Computed values

Formula & Symmetry & System & Method & Remark & Result \\
\hline
α-Al2O3 & R-3c & C on Al's site next to Zn on Al's site & DFT-HSE06 & C_Al–Zn_Al(-3) has rearranged away from the named sites; the host may rearrange around C_Al–Zn_Al(-3); C_Al–Zn_Al(-6) has rearranged away from the named sites; the host may rearrange around C_Al–Zn_Al(-6); C_Al–Zn_Al(-6) may not be converged & ε(3−/6−) − E$_v$ 6.69 eV; E$_c$ − ε(3−/6−) 1.42 eV \\
monoclinic hafnium(IV) oxide & - & Ba at the Hf position complexed with S at the O position & DFT-HSE06 & Ba_Hf–S_O(+4) may not be converged & ε(4+/2+) − E$_v$ 1.69 eV; E$_c$ − ε(4+/2+) 4.00 eV \\
orthorhombic CoSbS$_3$ & Pnma & Sb-on-S antisite, direct coordinates 0.5 0.25 0.6, Wyckoff symbol 4c & DFT-HSE06 & - & ε(0/−) − E$_v$ 0.52 eV; E$_c$ − ε(0/−) 0.53 eV \\
tetragonal Cu$_2$SrO$_2$ & I4$_1$/amd & Cu-on-Sr antisite & r2SCAN with HSE06 band edges & - & ε(−/3−) − E$_v$ 3.02 eV; E$_c$ − ε(−/3−) 0.17 eV \\